GaOF (P4_12_12, no. 92), CB electrons by r2SCAN with spin–orbit coupling → thermopower at 600 K for a doping level of 1e+18 cm⁻³ -456 μV/K, thermopower at 600 K for a doping level of 1e+19 cm⁻³ -262 μV/K, thermopower at 600 K for a doping level of 1e+20 cm⁻³ -99 μV/K
Bi4Se3S3 (Pmc2_1, no. 26), Pb_{Bi}, Wyckoff position 2a (0, 0.09, 0) by DD-RSH-CAM → trap level Et − Ev (+/-) 0.41 eV, trap depth Ec − Et (+/-) 1.21 eV
SrYAuS3 (Cmcm, no. 63) by r2SCAN → Sr-site Vzz 2.15 ×10²¹ V/m², ηQ(Sr) 0.42, magnitude of the Sr quadrupole coupling constant 15.9 MHz, highest ν_NQR(Sr) 2.61 MHz, Y-site Vzz 3.12 ×10²¹ V/m², ηQ(Y) 0.02
CsIrZnH6 (P312) by r2SCAN with spin–orbit coupling → valence-band spin splitting 170 meV, spin-splitting coefficient αVB 0.59 eV Å, CB spin splitting 49 meV
NiAs-type IrSn by PBEsol with spin–orbit coupling → electron-phonon resistivity at 300 K 13 μΩ·cm
YNi3CuAl (P2/m, no. 10) by r2SCAN → Y-site Vzz 9.05 ×10²¹ V/m², ηQ(Y) 0.26, Cu-site Vzz 4.76 ×10²¹ V/m², ηQ(Cu) 0.32, magnitude of the Cu quadrupole coupling constant 25.3 MHz, highest ν_NQR(Cu) 12.9 MHz
CaAg6Ga4 (P-6m2) by r2SCAN → average QTAIM atomic volume of Ca 15.4 Å³, average QTAIM atomic volume of Ag 20.3 Å³, average QTAIM atomic volume of Ga 17.1 Å³
GaSb4Te7 (P-3m1, no. 164) by r2SCAN+rVV10 → DOS at the Fermi level 0.27 per eV per atom
Ni4SnSb12 (Im-3) by r2SCAN → calculated E_gap with SO coupling 0.00 eV
Sr5Bi2Te2S6 (P-3m1, no. 164), hole carriers by r2SCAN with spin–orbit coupling (remark: The undoped crystal's own electrons and holes change the coefficient by 10 μV/K or more up to 10¹⁸ per cm³ at 600 K and up to 10¹⁹ at 900 K, and the second set's often at heavier doping and lower temperature too. Those values, of which some even have their sign reversed, hang on the gap, and on giving electrons and holes the same relaxation time. r2SCAN usually makes a gap too narrow. HSE06 gives these bands a gap of 0.61 eV) → thermopower at 600 K for a doping level of 1e+18 cm⁻³ 339 μV/K, thermopower at 600 K for a doping level of 1e+19 cm⁻³ 266 μV/K, thermopower at 600 K for a doping level of 1e+20 cm⁻³ 97 μV/K, thermopower at 600 K for a doping level of 1e+21 cm⁻³ 43 μV/K
Sc4GeAs2P (P2/m, no. 10) by r2SCAN → maximum ρλ over the transport axes 35.7 ×10⁻¹⁶ Ω m²
F-43m CdS(110) on P-4m2 AlInP2(100) [zincblende (110)], fit 3 by HSE06 (remark: this method missed its lab check) → valence band offset Ev(film) − Ev(substrate) -0.97 eV, conduction band offset Ec(film) − Ec(substrate) -1.04 eV
Sc5IrGa4 (P4/mmm, no. 123) by r2SCAN → maximum ρλ over the transport axes 31.5 ×10⁻¹⁶ Ω m²
L12 Ni3Si(110)/orthorhombic Al2TiO5(010) stack by r2SCAN+rVV10 with HSE06 band edges (remark: this method failed a lab check: a barrier's change between two metals on one substrate) → Ec − EF at the interface 0.62 eV, EF − Ev at the interface 4.10 eV
Zn2Hg2SSeTe2 (Cmm2, no. 35) by sX-LDA → calculated band-gap energy 0.4 eV
Ra2P2S6 (C2/m, no. 12), spin-restricted by r2SCAN+rVV10 → volume 25 Å3/atom
BaCo6S8 (R-3, no. 148) by r2SCAN → ⟨q_Bader⟩(Ba) 1.51 e, ⟨q_Bader⟩(Co) 0.72 e, ⟨q_Bader⟩(S) -0.73 e
BaCeCuSe3 (Cmcm, no. 63) by r2SCAN+rVV10 → E above hull 0.0 meV per atom, cohesion energy 4.97 eV atom⁻¹, mass density 5.91 g/cm3
NbRuIrCu (Pmmm, no. 47), under biaxial strain of -1.2% in the (001) plane by WC → average DOS within approximately ±0.2 eV of the Fermi level 0.919 states/eV per atom, Fermi-surface average of vF 2.810 10⁵ m/s
HfMnRu2 (P4/mmm, no. 123) by r2SCAN → unscreened plasma energy of the conduction electrons 4.80 eV, lowest principal unscreened plasma frequency 4.67 eV, lowest plasmon frequency 15.64 eV, fraction of incident sunlight absorbed by an opaque specimen 44 %, visible light transmission (VLT) through a 10 nm film 22 %, width of the hyperbolic frequency range 0.00 eV
GaBi (P4/nmm, no. 129) by r2SCAN+rVV10 → electronic density of states N(EF) with SO coupling 0.21 per eV per atom
CoAl3O6 (R3, no. 146) by r2SCAN+U → vibrational frequency with the highest IR intensity 590 1/cm, intensity of the strongest IR band 3054 km/mol, infrared intensity sum 7770 km/mol, frequency of the highest polar LO mode 844 1/cm
Y4Fe4Co12B3C (P-6m2, no. 187) by r2SCAN → Y 4d electron count per atom (filled states) 2.3, normalized first moment of the occupied Y 4d projected density of states about EF -2.79 eV, Fe 3d electron count per atom (filled states) 6.6, normalized first moment of the occupied Fe 3d projected density of states about EF -3.20 eV, Co 3d electron count per atom (filled states) 7.8, normalized first moment of the occupied Co 3d projected density of states about EF -2.42 eV
BaAg2Al6 (P4/mmm, no. 123) by r2SCAN → Drude plasma frequency 5.79 eV, root-mean-square Fermi velocity 9.62 ×10⁵ m/s, electrical resistivity times electron MFP 15.2 ×10⁻¹⁶ Ω m², lowest Drude plasma frequency 3.35 eV, highest plasma frequency ωp in any direction 6.68 eV, ρλ product along the best axis 12.1 ×10⁻¹⁶ Ω m²